HSE run on GeSe2 (P4_12_12) finished: theoretical smallest direct gap = 2.465 eV [experiment: GeSe2 (P21/c): band gap 2.5 eV (crystalline)]
r²SCAN50 run on InGa7Te3Se5 (P3m1), +3% biaxial strain in the (0001) plane finished: theoretical smallest direct gap = 2.667 eV